r2SCAN+U gives CeTl<sub>3</sub>Br<sub>6</sub> [P2<sub>1</sub>/c] an E<sub>hull</sub> of 27 meV/atom and a theoretical density of 5.44 g/cc.
DFT (r2SCAN) predicts that CdPbSrO<sub>4</sub> [P2/m] has an E<sub>hull</sub> of 23 meV/atom, a cohesive energy per atom of 4.15 eV/atom, a theoretical density of 7.71 g/cc and a formation energy per atom including spin-orbit coupling of -1.681 eV/atom.
DFT (r2SCAN) gives Li2V2O3(PO4)2 [P21212] an E<sub>hull</sub> of 40 meV/atom, a cohesive energy per atom of 5.42 eV/atom and a theoretical density of 2.68 g/cc.
DFT (r2SCAN) predicts that ScKS<sub>4</sub> [P4/nbm] has an E<sub>hull</sub> of 51 meV/atom, a cohesive energy per atom of 4.09 eV/atom and a theoretical density of 2.75 g/cc.